{"compound": "orthorhombic Ba2SiO4", "space_group": "Pnma", "method": "r2SCAN0", "unit cell volume (Z = 4) [Å³]": 441.8, "volume per atom [Å³]": 15.78}
{"compound": "orthorhombic CeTa4B5", "space_group": "Cmcm", "method": "DFT (PBE)", "cell volume (Z = 4) [Å³]": 515.6}
{"compound": "tetragonal TiTaWAg", "space_group": "P4mm", "method": "vdW-DF2", "unit-cell volume [Å³]": 73.75, "number of atoms in the cell": 4}
{"compound": "C7H10N2O2", "space_group": "P-1", "method": "r2SCAN+rVV10", "unit cell volume [Å³]": 348.2, "number of atoms in the cell": 42}
{"compound": "trigonal SnSiGe2", "space_group": "P31m", "method": "PET-OMat-S (machine-learned potential)", "cell volume [Å³]": 311.4, "number of formula units Z": 3}
{"compound": "orthorhombic Li5BO4", "space_group": "Pmmn", "method": "DFT (r2SCAN)", "unit cell volume [Å³]": 158.6, "number of atoms in the cell": 20}
{"compound": "orthorhombic Sc2Se", "space_group": "Pnma", "method": "DFT (r2SCAN)", "unit-cell volume (36 atoms) [Å³]": 739.8}
{"compound": "cubic RbVCl3", "space_group": "Pm-3m", "method": "r2SCAN+U", "cell volume V [Å³]": 126.2, "number of formula units Z": 1, "volume per atom [Å³]": 25.24}
{"compound": "SrMgSn", "space_group": "P63mc", "method": "optB86b-vdW", "unit cell volume [Å³]": 174.9, "number of formula units Z": 2, "volume per atom [Å³]": 29.15}
{"compound": "ZnGa2O4", "space_group": "Cmcm", "method": "HISS", "conventional cell volume (Z = 4) [Å³]": 260.2}
{"compound": "trigonal BiTeI", "space_group": "P3m1", "method": "OFR2", "unit cell volume [Å³]": 114.5, "number of formula units Z": 1}
{"compound": "CuPt-type InGaP2", "method": "HSE06+D3", "unit cell volume (hexagonal axes) [Å³]": 266.2, "number of formula units Z": 3, "volume per atom [Å³]": 22.18}
{"compound": "monoclinic In3AsS3", "space_group": "Cm", "method": "PET-OMat-S (machine-learned potential)", "cell volume V [Å³]": 410.9, "number of atoms in the cell": 14}
{"compound": "cinnabar-type HgTe", "method": "rSCAN", "unit cell volume (6 atoms) [Å³]": 195.7}
{"compound": "cubic Rb2TaNbS6", "space_group": "Fm-3m", "method": "DFT (PBE)", "cell volume V [Å³]": 937.1, "number of formula units Z": 4}
{"compound": "NaCaP", "space_group": "F-43m", "method": "r2SCAN+rVV10", "unit-cell volume (Z = 4) [Å³]": 305.9}
{"compound": "rhombohedral ScInS2", "space_group": "R-3m", "method": "DFT (r2SCAN)", "unit cell volume (hexagonal axes) [Å³]": 272.6, "number of formula units Z": 3}
{"compound": "monoclinic PdNi", "space_group": "C2/m", "method": "MEAM (force field)", "conventional cell volume [Å³]": 208.8, "number of formula units Z": 8}
{"compound": "BaYTl2", "space_group": "P4/mmm", "method": "DFT (r2SCAN)", "conventional cell volume (Z = 1) [Å³]": 129.6, "volume per atom [Å³]": 32.40}
{"compound": "SnCdS2", "space_group": "P4/mmm", "method": "DFT-LDA", "conventional cell volume (4 atoms) [Å³]": 84.05, "volume per atom [Å³]": 21.01}
{"compound": "cubic Hf7Nb2N9", "space_group": "Fm-3m", "method": "DFT (r2SCAN)", "unit cell volume [Å³]": 2469, "number of atoms in the cell": 216}
{"compound": "tetragonal KBaCo2O4", "space_group": "I-4", "method": "r2SCAN+U", "volume of the conventional unit cell [Å³]": 241.4, "number of formula units Z": 2}
{"compound": "cubic FePd6Bi", "space_group": "Fm-3m", "method": "DFT (r2SCAN)", "cell volume [Å³]": 505.6, "number of atoms in the cell": 32, "volume per atom [Å³]": 15.80}
{"compound": "AlB4P3Sb2", "space_group": "R3m", "method": "r2SCAN+rVV10", "cell volume V (hexagonal axes) [Å³]": 477.8, "number of atoms in the cell": 30}